WC run on BaIn2 [Imma] finished: volume of the unit cell = 378.2 Å³, number of atoms in the cell = 12